Simulation summary

r2SCAN+rVV10 with HSE06 band edges gives a Te-on-Mo antisite defect (Te_Mo) in In₂MoO₄(TeO₃)₂ (space group P2₁/c, no. 14) (remark: further charges may be stable) a unpaired electrons (charge +4) of 0.00, a unpaired electrons (charge 0) of 0.00, a unpaired electrons (charge -2) of 0.00 and a unpaired electrons (charge -3) of 1.
r2SCAN with HSE06 band edges gives a C-for-O substitution (C_O) in rhombohedral alite (tricalcium silicate) (site 9b at 0.12 0.88 0.46) (remark: The perfect crystal gains by a distortion that a defect or a carrier set off in another calculation, so it is probably unstable at 0 K, and these numbers are for the undistorted form) a unpaired electrons (charge +3) of 1, a unpaired electrons (charge +2) of 0.00, a unpaired electrons (charge +1) of 1, a unpaired electrons (charge 0) of 0.00, a unpaired electrons (charge -1) of 1 and a unpaired electrons (charge -2) of 0.00.
r2SCAN with HSE06 band edges gives a Zn-for-Li substitution (Zn_Li) in Li₅ReO₆ (space group C2/m, no. 12) (site 4g at 0 0.32 0) (remark: further charges may be stable) a unpaired electrons (charge +1) of 0.00 and a unpaired electrons (charge 0) of 1.
r2SCAN with HSE06 band edges predicts that a S self-interstitial (Sᵢ) in Cd₄ZnS₅ (space group R3m, no. 160) has a unpaired electrons (charge +2) of 0.00, a unpaired electrons (charge +1) of 1 and a unpaired electrons (charge 0) of 0.00.
r2SCAN+rVV10 with HSE06 band edges gives a S-for-Cl substitution (S_Cl) in iodine trichloride (ICl₃) (space group P2₁/c, no. 14) (site 4e at 0.29 0.08 0.32) a unpaired electrons (charge +1) of 0.00, a unpaired electrons (charge 0) of 1 and a unpaired electrons (charge -1) of 0.00.
r2SCAN with HSE06 band edges gives Cr on Ga's site in CuPt-ordered InGaP2 (space group R3m) a unpaired electrons (charge +1) of 2, a unpaired electrons (charge 0) of 3 and a unpaired electrons (charge -1) of 4.
r2SCAN with HSE06 band edges predicts that interstitial Ca in CaB4O7 (space group Pmn21) (remark: further charges may be stable) has a unpaired electrons (charge +2) of 0.00 and a unpaired electrons (charge +1) of 1.
r2SCAN with HSE06 band edges predicts that H in an interstitial position (Hᵢ) in strontium thiocyanate (Sr(SCN)₂) (space group C2/c, no. 15) has a unpaired electrons (charge +1) of 0.00, a unpaired electrons (charge 0) of 1 and a unpaired electrons (charge -1) of 0.00.